DFT results

[r²SCAN shifted to the HSE06 gap] AsFMnSr (space group P4/nmm): calculated energy difference ΔE (absorption onset minus band gap) = 0.03 eV, lowest photon energy with direct absorption coefficient α_dir ≥ 10 μm⁻¹ = 2.64 eV, direct absorption coefficient at 589 nm = 6.7 per μm, photovoltaic efficiency limit of a 0.5 μm film from direct optical transitions = 24.6 %
[r²SCAN with HSE06 band edges] Aurivillius-phase Bi₂CaO₉Ta₂ (space group Cmc2₁), titanium atom occupying a tantalum lattice site (remark: further charges may be stable): unpaired electron number in the q = +1 state = 0.00, unpaired electron number in the q = -1 state = 0.00, unpaired electron number in the q = -2 state = 1
[r2SCAN] O₇P₂Si (space group P6₃/m), neutral vacant phosphorus site, P-rich: formation energy before relaxation = 15.96 eV, change in net magnetisation = 1 μ_B
[HSE06] Fe₃Mn₂O₂₄P₆V (space group R3): calculated minimum direct energy gap = 1.79 eV
[HSE06 with spin–orbit coupling] CaZrO3 (space group R3c), electrons: max. power factor/τ (T = 300 K) = 12 ×10¹⁰ W/(m K² s), max. power factor/τ (T = 600 K) = 39 ×10¹⁰ W/(m K² s), max. power factor/τ (T = 900 K) = 59 ×10¹⁰ W/(m K² s)
[r²SCAN+U] KNa₂Ni₂O₄ (space group P2₁/c): rigidity modulus = 27.8 GPa, Young's modulus (Y) = 72.4 GPa, Poisson coefficient = 0.30, theoretical density = 3.55 g cm⁻³, bulk modulus B = 55.8 GPa, universal elastic anisotropy index = 2.2
[r²SCAN+U] orthorhombic CoNdO₃, absolute temperature 600 K: median heat-carrier MFP = 25 nm, v_median of heat-carrying phonons = 3.2 km/s, thermal-conductivity-weighted median phonon lifetime = 7.3 ps
[r2SCAN] AlBe₂MnNb₂ (space group Cmcm): maximum local moment m_max = 3.24 μ_B, saturation magnetisation μ_0M_s = 0.00 T, modulus of the electron spin polarization P(E_F) = 0.00 %, energy advantage of parallel spin alignment over the best alternative arrangement = -90.5 meV per magnetic atom
[r²SCAN+rVV10] Br₄CeF₂Rb₂ (space group C2/m): volume per atom = 30 A^3/atom
[r²SCAN+U] Mn₂Na₆O₁₅V₄ (space group P2/c): Bader volume averaged over Na sites = 8.6 Å^3, Bader volume averaged over Mn sites = 9.9 Å^3, Bader volume averaged over V sites = 7.5 Å^3, Bader volume averaged over O sites = 16.4 Å^3
[r²SCAN+rVV10 with HSE06 band edges] SrPTe3 (space group P21/c), Sr vacancy (remark: further charges may be stable): PL FWHM (300 K, electron capture, initial charge -1) = 0.39 eV
[r2SCAN] Mo₂Si₃Ti₃ (space group Amm2): volume per atom = 15 A^3/atom
[rVV10] OSbSe (space group C2), two-dimensional structure, 3-layer: cleaving energy = 0.5 J/m^2
[r2SCAN] Ca3PtZn3 (space group C2/m): C44 = 26.1 GPa, C55 = 17.6 GPa, C66 = 21.1 GPa, C15 = -4.2 GPa, C25 = 5.1 GPa, C35 = -3.3 GPa
[r²SCAN+rVV10] FeCH₃PO₃·H₂O (space group P2₁): geometric thickness of one layer (without vdW radii) = 7.90 Å, relaxation strain of the exfoliated layer = 0.0 %, bulk interlayer spacing = 8.60 Å, closest atomic contact between neighboring layers = 2.42 Å
[r²SCAN+U] Am₃O₇U (space group Cmcm) (remark: One compound that might be among its lowest competing phases, U9AmO20 (structure by analogy, space group P-1, with 30 atoms in its primitive cell), went uncalculated, so the energy above the hull may be too low): energy above the ground-state hull = 3 meV per atom
[PET-OMAD-S+D3(BJ) (machine-learned potential)] PtCl3I (space group C2/m): volume per atom = 23 A^3/atom
[revTPSS] V2CO (space group R3m): density of states N(E) averaged over approximately E_F ± 0.2 eV = 0.709 states/eV per atom, average Fermi velocity = 3.013 10⁵ m/s
[r2SCAN] ordered PdIn₀.₂₅Al₀.₇₅ (space group R3): magnitude of the Al quadrupole coupling constant = 7.06 MHz, highest-frequency Al NQR line = 2.09 MHz
[r²SCAN with HSE06's shift] Si₁₅.₈Al₁₂.₅B₈.₅O₆₃.₂ glass (remark: a learned potential made the glass): calculated E_Tauc = 6.918 eV, n at 633 nm = 1.523
[r2SCAN] LiLuCu2As2 (space group P-3m1): Lu 5d PDOS at E_F (states/eV/Lu atom) = 0.11, Lu 4f PDOS at E_F (states/eV/Lu atom) = 0.00, Cu 3d PDOS at E_F (states/eV/Cu atom) = 0.018, As 4s PDOS at E_F (states/eV/As atom) = 0.001, As 4p PDOS at E_F (states/eV/As atom) = 0.043
[r²SCAN+rVV10] Fm-3m CoSi2(110) on Cm ScAl3N4(010) [wurtzite (11-20)], fit 2: shortest nearest-neighbor distance across the interface = 1.76 Å, interface dipole (ID) = 1.89 eV
[r²SCAN+rVV10] Bi₈Hf₇Ir₃LuNiRh₄ (space group R3m): magnetic moment per atom = 0.0 μ_B/atom
[r2SCAN] Cu₅RhY₆ (space group Cmmm): CIELAB lightness L* = 70, CIELAB red-green coordinate a* = 5, CIELAB b* (+ yellow, − blue) = 7, C* value in CIELAB color space = 8